{"formula": "ScRh4Sn2", "sg": "R-3m", "xc": "DFT-r2SCAN", "ε′(633 nm)": -0.77, "imaginary part of the dielectric constant at a wavelength of 633 nm": 16}
{"formula": "Ba3Ag2In4", "sg": "C2/m", "xc": "DFT-r2SCAN", "ε′(633 nm)": -4.6, "imaginary part of the dielectric constant at a wavelength of 633 nm": 15}
{"formula": "VRhIr2", "sg": "Ama2, no. 40", "xc": "DFT-r2SCAN", "ε′(633 nm)": 12, "imaginary part of the dielectric constant at a wavelength of 633 nm": 58}
{"formula": "NbMnCoPt", "sg": "Pmmm, no. 47", "xc": "DFT-r2SCAN", "ε′(633 nm)": 12, "imaginary part of the dielectric constant at a wavelength of 633 nm": 40}
{"formula": "Zr2Pt3Si4", "sg": "Cmce", "xc": "DFT-r2SCAN", "ε′(633 nm)": 5.9, "imaginary part of the dielectric constant at a wavelength of 633 nm": 23}
{"formula": "Hg2UF6", "sg": "P-31m, no. 162", "xc": "r²SCAN+rVV10", "ε′(633 nm)": 2.6, "imaginary part of the dielectric constant at a wavelength of 633 nm": 0.13}
{"formula": "BaMo3Se3", "sg": "P63/m, no. 176", "xc": "DFT-r2SCAN", "ε′(633 nm)": 14, "imaginary part of the dielectric constant at a wavelength of 633 nm": 4.6}
{"formula": "BaRu2B2", "sg": "I4/mmm, no. 139", "xc": "DFT-r2SCAN", "ε′(633 nm)": 9.5, "imaginary part of the dielectric constant at a wavelength of 633 nm": 11}
{"formula": "BaMg6Au4", "sg": "P-6m2, no. 187", "xc": "DFT-r2SCAN", "ε′(633 nm)": -12, "imaginary part of the dielectric constant at a wavelength of 633 nm": 17}
{"formula": "La2AgSi3", "sg": "Fmmm, no. 69", "xc": "DFT-r2SCAN", "ε′(633 nm)": 6.2, "imaginary part of the dielectric constant at a wavelength of 633 nm": 19}
{"formula": "Ca3La2Ru2", "sg": "C2/m, no. 12", "xc": "DFT-r2SCAN", "ε′(633 nm)": -2.2, "imaginary part of the dielectric constant at a wavelength of 633 nm": 17}
{"formula": "TiVW2", "sg": "F-43m", "xc": "DFT-r2SCAN", "ε′(633 nm)": 2.7, "imaginary part of the dielectric constant at a wavelength of 633 nm": 22}
{"formula": "Pu2Br4F", "sg": "R-3m", "xc": "r²SCAN+U", "ε′(633 nm)": 4.6, "imaginary part of the dielectric constant at a wavelength of 633 nm": 0.28}
{"formula": "HfNi2Zn3", "sg": "P6/mmm, no. 191", "xc": "DFT-r2SCAN", "ε′(633 nm)": -2.5, "imaginary part of the dielectric constant at a wavelength of 633 nm": 15}
{"formula": "YScRh2", "sg": "P4/mmm", "xc": "DFT-r2SCAN", "ε′(633 nm)": -4.7, "imaginary part of the dielectric constant at a wavelength of 633 nm": 9.6}
{"formula": "Pd8InGe2", "sg": "Immm, no. 71", "xc": "DFT-r2SCAN", "ε′(633 nm)": -8.6, "imaginary part of the dielectric constant at a wavelength of 633 nm": 21}
{"formula": "La3YCo", "sg": "C2/m, no. 12", "xc": "DFT-r2SCAN", "ε′(633 nm)": -1.1, "imaginary part of the dielectric constant at a wavelength of 633 nm": 23}
{"formula": "ScTiP", "sg": "P4/nmm, no. 129", "xc": "DFT-r2SCAN", "ε′(633 nm)": 4.5, "imaginary part of the dielectric constant at a wavelength of 633 nm": 12}
{"formula": "Rh3PtGa2", "sg": "Pmc21, no. 26", "xc": "DFT-r2SCAN", "ε′(633 nm)": -8.4, "imaginary part of the dielectric constant at a wavelength of 633 nm": 28}
{"formula": "Sc3MgAl12", "sg": "P4/mmm, no. 123", "xc": "DFT-r2SCAN", "ε′(633 nm)": 1.8, "imaginary part of the dielectric constant at a wavelength of 633 nm": 44}
{"formula": "La3Rh2PdIn3", "sg": "P-62m, no. 189", "xc": "DFT-r2SCAN", "ε′(633 nm)": -0.50, "imaginary part of the dielectric constant at a wavelength of 633 nm": 20}
{"formula": "Y2Au4Zn", "sg": "C2/m, no. 12", "xc": "DFT-r2SCAN", "ε′(633 nm)": -0.61, "imaginary part of the dielectric constant at a wavelength of 633 nm": 20}
{"formula": "Ni2IrCu", "sg": "Cmmm, no. 65", "xc": "DFT-r2SCAN", "ε′(633 nm)": -15, "imaginary part of the dielectric constant at a wavelength of 633 nm": 24}
{"formula": "PdAu2Al2", "sg": "Cmc21, no. 36", "xc": "DFT-r2SCAN", "ε′(633 nm)": -4.4, "imaginary part of the dielectric constant at a wavelength of 633 nm": 17}